DFT results

According to DFT-PBEsol, RbKTe [P4/nmm, #129] has a unit cell volume (Z = 2) of 257.0 Å³.
According to PET-OMat-S (machine-learned potential), Ti2AlBi [Pmma] has a unit cell volume (Z = 2) of 153.3 Å³ and a volume per atom of 19.16 Å³.
According to HSE06+D3, InSe (indium monoselenide) [P-1, #2] (remark: doubtful: it relaxed to a cell whose proportions differ from the given one's by over 8%) has a unit cell volume of 113.0 Å³ and a number of atoms in the cell of 4.
According to DFT (LDA), CsTcCl6 [R-3m] has a unit cell volume (hexagonal axes, Z = 3) of 617.8 Å³.